First-principles data

crystal  symmetry  method  remark  result
full-Heusler Co2MnSi  -  AM05  -  unit cell volume (16 atoms) 172.0 Å³
perovskite sodium magnesium hydride  -  r²SCAN  -  unit cell volume 219.4 Å³; number of formula units Z 4
SnGePb4  Cm  r²SCAN  -  volume of the conventional unit cell 447.9 Å³; number of atoms in the cell 12
CsLuHgTe3  Cmcm  r²SCAN  -  volume of the unit cell 896.6 Å³; number of formula units Z 4
fluorite-type lutetium dihydride  Fm-3m  BLYP  -  unit cell volume (Z = 4) 130.2 Å³; volume per atom 10.85 Å³
LaFeI3Cl3  R3  r2SCAN+rVV10  -  unit-cell volume (hexagonal axes, Z = 3) 807.4 Å³
Al2B2P3N  P3m1  PET-OMAD-S (machine-learned potential)  -  unit cell volume (Z = 1) 104.9 Å³; volume per atom 13.12 Å³
ordered W0.5Mo0.5Si2  C2/m  PET-OMAD-S (machine-learned potential)  -  volume of the unit cell 159.9 Å³; number of atoms in the cell 12; volume per atom 13.33 Å³
GeSi3O8  C2  GGA-PBE  -  unit-cell volume 367.0 Å³; number of formula units Z 2; volume per atom 15.29 Å³
Ba3GeS5  Pnma  AM05  -  cell volume V 978.8 Å³; number of formula units Z 4; volume per atom 27.19 Å³
Zr2Sn  P63/mmc  MS0  -  cell volume V 131.1 Å³; number of atoms in the cell 6
ordered Cd0.25Zn0.75Se  I-42m  PET-OMat-S (machine-learned potential)  -  cell volume V (16 atoms) 401.2 Å³
La2Al2PbGe3  P3m1  DFT-LDA  -  volume of the conventional unit cell 189.3 Å³; number of formula units Z 1
Sb2Te2SeS  P-1  HSE  doubtful: the cells may differ in a second way, such as a distortion that only some of them made, so their differences needn't come from the stated change  cell volume 389.0 Å³; number of formula units Z 2
YTiGe  P4/nmm  MS0  -  cell volume V 125.9 Å³; number of atoms in the cell 6
Mo7B2  Pmmn  r²SCAN  -  cell volume 955.4 Å³; number of atoms in the cell 72